Simulation summary

Task: estimate the r2SCAN result for Nd2O2Te [I4/mmm].
Answer: frequency of the strongest IR mode 348 cm^-1, maximum IR mode intensity 2724 km/mol, total integrated IR intensity 4214 km/mol and highest polar LO phonon frequency 537 cm^-1